{"compound": "monoclinic CaCoS2O8", "space_group": "C2/m", "system": "-0.5% uniaxial strain along [100]", "method": "PBEsol", "calculated E_gap [eV]": 0.34}
{"compound": "rhombohedral PdTi3S6", "space_group": "R-3", "method": "r²SCAN", "density of states at the Fermi energy [per eV per atom]": 0.25}
{"compound": "hexagonal Sr2Mg6Sn3", "space_group": "P-62m", "system": "(10-10) surface, 14.9 Å film", "method": "r²SCAN+rVV10", "electronic density of states near the Fermi level (within about 0.2 eV) [states/eV per atom]": 0.283}
{"compound": "Zr2Pd2In", "space_group": "P42/mnm", "method": "r²SCAN", "In quadrupolar coupling magnitude [MHz]": 187, "max. NQR freq. (In) [MHz]": 31.1}
{"compound": "monoclinic AgMoO2(PO4)", "space_group": "P21/c", "system": "F at the O position (F_O), site 4e at 0.04 0.16 0.76", "method": "r²SCAN with HSE06 band edges", "zero-phonon line (ZPL) for hole capture at q = 0 [eV]": 2.04, "structural relaxation energy after a defect of charge 0 captures a hole [eV]": 0.87, "mean energy of the phonons coupled to hole capture by a centre of charge 0 [meV]": 88, "crossing-point barrier for nonradiative multiphonon hole capture by the center in charge state 0 [eV]": 0.39, "PL peak position for radiative hole capture by the 0 charge state [eV]": 1.17, "emission FWHM at 300 K for hole capture in charge state 0 [eV]": 0.67}
{"compound": "1L BiOCl supported on NbS2", "method": "r²SCAN+rVV10", "unrelaxed work of separation W_sep [J/m^2]": 0.231, "vertical distance between the monolayer and the surface [Å]": 3.22, "contact work function [eV]": 6.28, "vacuum level shift on adding the 2D layer [eV]": -0.0712}
{"compound": "orthorhombic Nb4W3Rh", "space_group": "Pmmm", "method": "r²SCAN", "resistivity–mean free path product along the worst axis [×10⁻¹⁶ Ω m²]": 12.0}
{"compound": "orthorhombic MgRh2P", "space_group": "Pnma", "method": "r²SCAN", "spectral width of the hyperbolic regime [eV]": 0.05, "average interband dielectric loss factor ε″ over the 800–2500 nm band": 29}
{"compound": "monoclinic KBrCl", "space_group": "C2/m", "method": "r²SCAN+rVV10 shifted to the HSE06 gap", "static index of refraction (electronic only)": 1.85, "high-frequency dielectric constant ε_∞": 3.40, "refractive index at 589 nm": 1.95, "static electronic birefringence": 0.783, "birefringence at 589 nm": 1.000, "photon energy hν at the 1 per micron onset of direct absorption [eV]": 3.74}
{"compound": "BaAu2O4", "space_group": "I41/a", "method": "r²SCAN", "lowest zone-center optical phonon frequency (negative if imaginary) [cm-1]": 87.78, "orientation-averaged phonon thermal conductivity at 300 K [W/m·K]": 11.06, "phonon thermal conductivity κ_ph in the plane normal to c at 300 K [W/m·K]": 10.37, "κ_L,c(300 K) [W/m·K]": 12.45, "isotropic average of the lattice thermal conductivity tensor at 300 K in the absence of isotopic disorder [W/m·K]": 11.10}
{"compound": "trigonal BaSrZn6In", "space_group": "P-3m1", "system": "P-3m1 order with 100% unlike pairs", "method": "r²SCAN+SOC", "remark": "doubtful: it includes the strain energy of another functional's geometry", "configurational energy (P3m1 ordering taken as zero) [meV/atom]": 0.951}
{"compound": "rhombohedral CsCa(NO2)3", "space_group": "R3", "method": "r²SCAN", "shear modulus [GPa]": 14.1, "Young's modulus [GPa]": 36.4, "Poisson ratio (ν)": 0.29, "ρ_calc [g/cm³]": 3.06, "bulk modulus −V(∂P/∂V) [GPa]": 29.0, "universal anisotropy index A^U": 0.92}
{"compound": "Pm-3m ScPd3(111) on Pm-3m ScAl3(111)", "method": "r²SCAN+rVV10", "ideal work of separation (W_sep) [J/m^2]": 3.70, "shortest film–substrate distance [Å]": 2.66, "Φ(film) − Φ(substrate) [eV]": 0.10}
{"compound": "tetragonal YNi2B2C", "space_group": "I4/mmm", "system": "(1 1 2) surface, no spin", "method": "r²SCAN", "surface energy [J/m^2]": 1.67}
{"compound": "hexagonal MoOs3", "space_group": "P63/mmc", "system": "(20-21) surface", "method": "r²SCAN", "surface energy [J/m^2]": 3.44}
{"compound": "a-O0.6Al0.4", "system": "Mo at the Al position (Mo_Al), mean over sites", "method": "HSE06", "remark": "this method failed its lab check; a learned potential made the glass", "E(−/0) - E_VBM [eV]": 4.96, "E_CBM - E(−/0) [eV]": 0.51}
{"compound": "tetragonal V3Mn2Al", "space_group": "P4mm", "method": "r²SCAN", "color coordinate L*": 77, "CIE 1976 a* coordinate": 0.00, "CIE 1976 b* coordinate": -2, "colour coordinate C* (CIELAB)": 2}
{"compound": "XeIF7(112)/InAs(110) interface", "method": "r²SCAN+rVV10", "ideal work of separation (W_sep) [J/m^2]": 0.91, "shortest film–substrate distance [Å]": 1.78, "interface dipole Δ [eV]": 1.41}
{"compound": "Tl3NdDy2Te6", "space_group": "C2/m", "method": "r²SCAN+rVV10", "remark": "4f levels left out", "formation energy relative to the convex hull [meV/atom]": 2, "ρ_calc [g/cm³]": 7.40, "E_form (SOC) [eV/atom]": -1.202}
{"compound": "rhombohedral AuInO2", "space_group": "R-3m", "method": "r²SCAN", "V/N [Å³/atom]": 14.8}
{"compound": "monoclinic Sn2HfGeAs4", "space_group": "Cm", "method": "PBEsol", "V/N [Å³/atom]": 28.0}
{"compound": "TiV2S7", "space_group": "P21/m", "method": "r²SCAN+rVV10", "remark": "the magnetic order is undecided", "largest site-resolved magnetic moment [μ_B]": 1.28, "magnetisation μ_0M [T]": 0.00, "unsigned degree of spin polarisation at E_F [%]": 0.00, "energy by which FM order is favored over the best competing order [meV per magnetic atom]": 0.0}
{"compound": "monoclinic La2IrZn3", "space_group": "Cm", "method": "r²SCAN", "elastic tensor component C11 [GPa]": 102, "elastic tensor component C12 [GPa]": 61.8, "elastic tensor component C13 [GPa]": 52.5, "elastic tensor component C22 [GPa]": 125, "elastic tensor component C23 [GPa]": 65.9, "elastic tensor component C33 [GPa]": 89.3}
{"compound": "triclinic CdNi2AsO6", "space_group": "P1", "method": "HSE06", "calculated minimum direct band gap [eV]": 2.09}